NdCoSi (P4/nmm) was studied in r²SCAN, where its imaginary part of the interband dielectric function at 3 eV equals 12 and its imaginary part of the interband dielectric function at 5 eV equals 9.6.